Simulation summary

Calculations on Li2IBr (space group P3m1) with r2SCAN+D4 yield a total magnetic moment per formula unit of 0.00 μB.
Calculations on LiCuO2 (space group P3m1) with DFT-r2SCAN yield a total spin moment of 0.00 μB per formula unit.
With DFT-PBEsol, we obtain for Fe2CoNi (space group P4/mmm) a magnetic moment per formula unit of 7.77 μB.
With PBE+U, we obtain for Mn3O2F4 (space group P4_2/mnm) (remark: other calculations of this phase find no net moment) a net moment of 13.00 μB/formula unit.
With r2SCAN+U+rVV10, we obtain for V(BF4)2 (space group C2/m) a net magnetic moment of 3.00 μB/formula unit.
Calculations on UGeO4 (space group I41/amd) with PBEsol+SOC (remark: other calculations of this phase find no net moment) yield a total magnetic moment per formula unit of 1.65 μB.
Calculations on BiSb7Te12 (space group C2/m) with DFT-r2SCAN yield a total spin moment of 0.00 μB per formula unit.
Calculations on Nb2V (space group I4/mmm) with DFT-r2SCAN yield a net magnetic moment of 0.00 μB/formula unit.
With DFT-r2SCAN, we obtain for Ni7Sn (space group Fm-3m) a total spin moment of 3.68 μB/formula unit.
With r2SCAN+U+rVV10, we obtain for Cs3CrBr6 (space group P2_1/c) a total magnetic moment per formula unit of 0.00 μB.
With DFT-r2SCAN, we obtain for Ca2SnGeTe4 (space group Cmc21) a net magnetic moment of 0.00 μB/formula unit.
Calculations on Ti2NbMoSe8 (space group Cm) with HISS (remark: another spin order may be lower) yield a magnetic moment per formula unit of 3.0 μB.
With r2SCAN+rVV10, we obtain for NaMo3Te3 (space group P6_3/m) a net moment of 0.00 μB/formula unit.
Calculations on Rh2CoAl (space group Fm-3m) with OFR2 yield a net moment of 2.86 μB/formula unit.
Calculations on Cs3CoFeO5 (space group Ama2) with r2SCAN+U yield a magnetic moment of 0.00 μB/formula unit.
With v2-sregTM, we obtain for Cs2UI6 (space group P-3m1) (remark: another spin order may be lower) a net magnetic moment of 2.00 μB per formula unit.